Simulation summary

- tetragonal ScPd15Zn4 in P4/mmm: DFT-r2SCAN energy above hull (E_hull) 49 meV per atom, E_coh per atom 4.00 eV/atom, total density of states (TDOS) at EF 0.96 per eV per atom, unenhanced Sommerfeld coefficient γ 45.4 mJ/(mol K²), mass per unit volume 10.69 g/cm3
- tetragonal ZrMnCo2Ir2Al2 in P-4m2: DFT-r2SCAN energy above hull (E_hull) 6 meV per atom, E_coh per atom 5.68 eV/atom, total density of states (TDOS) at EF 0.18 per eV per atom, unenhanced Sommerfeld coefficient γ 3.44 mJ/(mol K²), mass per unit volume 10.5 g/cm3, formation enthalpy with spin-orbit coupling -0.701 eV/atom
- tetragonal LaAgIn3 in I4mm: DFT-r2SCAN energy above hull (E_hull) 3 meV per atom, E_coh per atom 3.27 eV/atom, total density of states (TDOS) at EF 0.25 per eV per atom, unenhanced Sommerfeld coefficient γ 3.00 mJ/(mol K²), mass per unit volume 7.67 g/cm3
- trigonal Sr2NiSn6 in P-3m1: DFT-r2SCAN energy above hull (E_hull) 61 meV per atom, E_coh per atom 3.48 eV/atom, total density of states (TDOS) at EF 0.42 per eV per atom, unenhanced Sommerfeld coefficient γ 9.00 mJ/(mol K²), mass per unit volume 6.60 g/cm3, formation enthalpy with spin-orbit coupling -0.387 eV/atom
- Cu2MgO4 in R3m: DFT-r2SCAN energy above hull (E_hull) 74 meV per atom, E_coh per atom 4.20 eV/atom, total density of states (TDOS) at EF 0.23 per eV per atom, unenhanced Sommerfeld coefficient γ 3.71 mJ/(mol K²), mass per unit volume 5.07 g/cm3
- Sc3Co2Zn9 in Immm: DFT-r2SCAN energy above hull (E_hull) 57 meV per atom, E_coh per atom 2.74 eV/atom, total density of states (TDOS) at EF 0.53 per eV per atom, unenhanced Sommerfeld coefficient γ 17.5 mJ/(mol K²), mass per unit volume 6.48 g/cm3
- hexagonal ordered V2In0.5Ga0.5C in P-6m2: DFT-r2SCAN energy above hull (E_hull) 6 meV per atom, E_coh per atom 5.40 eV/atom, total density of states (TDOS) at EF 0.61 per eV per atom, unenhanced Sommerfeld coefficient γ 5.72 mJ/(mol K²), mass per unit volume 6.84 g/cm3
- rhombohedral Pt2CuAg in R-3m: DFT-r2SCAN energy above hull (E_hull) 2 meV per atom, E_coh per atom 4.66 eV/atom, total density of states (TDOS) at EF 0.38 per eV per atom, unenhanced Sommerfeld coefficient γ 3.60 mJ/(mol K²), mass per unit volume 15.73 g/cm3, formation enthalpy with spin-orbit coupling -0.119 eV/atom
- YbAg2Sn in Fm-3m: DFT-r2SCAN energy above hull (E_hull) 67 meV per atom, E_coh per atom 3.13 eV/atom, total density of states (TDOS) at EF 0.43 per eV per atom, unenhanced Sommerfeld coefficient γ 4.04 mJ/(mol K²), mass per unit volume 9.97 g/cm3, formation enthalpy with spin-orbit coupling -0.370 eV/atom
- monoclinic Sc7Zr5 in Cm: DFT-r2SCAN energy above hull (E_hull) 69 meV per atom, E_coh per atom 4.66 eV/atom, total density of states (TDOS) at EF 1.16 per eV per atom, unenhanced Sommerfeld coefficient γ 32.9 mJ/(mol K²), mass per unit volume 4.43 g/cm3
- tetragonal ordered LaCu2Sn1.5Ge0.5 in P-4m2: DFT-r2SCAN energy above hull (E_hull) 31 meV per atom, E_coh per atom 4.20 eV/atom, total density of states (TDOS) at EF 0.35 per eV per atom, unenhanced Sommerfeld coefficient γ 4.15 mJ/(mol K²), mass per unit volume 7.71 g/cm3, formation enthalpy with spin-orbit coupling -0.495 eV/atom
- orthorhombic Fe2NiPd6 in Fmmm: DFT-r2SCAN energy above hull (E_hull) 0.0 meV per atom, E_coh per atom 4.44 eV/atom, total density of states (TDOS) at EF 0.51 per eV per atom, unenhanced Sommerfeld coefficient γ 10.80 mJ/(mol K²), mass per unit volume 10.68 g/cm3
- orthorhombic Ta7Mo in Cmmm: DFT-r2SCAN energy above hull (E_hull) 17 meV per atom, E_coh per atom 7.72 eV/atom, total density of states (TDOS) at EF 1.10 per eV per atom, unenhanced Sommerfeld coefficient γ 20.80 mJ/(mol K²), mass per unit volume 15.97 g/cm3, formation enthalpy with spin-orbit coupling -0.053 eV/atom
- Cs(Cl2)(NO3)2 in P-1: DFT-r2SCAN energy above hull (E_hull) 51 meV per atom, E_coh per atom 3.23 eV/atom, total density of states (TDOS) at EF 0.50 per eV per atom, unenhanced Sommerfeld coefficient γ 12.9 mJ/(mol K²), mass per unit volume 2.56 g/cm3
- Sc3PdAl3Sn2 in P-62m: DFT-r2SCAN energy above hull (E_hull) 24 meV per atom, E_coh per atom 4.41 eV/atom, total density of states (TDOS) at EF 0.45 per eV per atom, unenhanced Sommerfeld coefficient γ 9.63 mJ/(mol K²), mass per unit volume 5.27 g/cm3, formation enthalpy with spin-orbit coupling -0.687 eV/atom
- Zr3InS in C2/m: DFT-r2SCAN energy above hull (E_hull) 54 meV per atom, E_coh per atom 5.40 eV/atom, total density of states (TDOS) at EF 0.48 per eV per atom, unenhanced Sommerfeld coefficient γ 5.65 mJ/(mol K²), mass per unit volume 6.61 g/cm3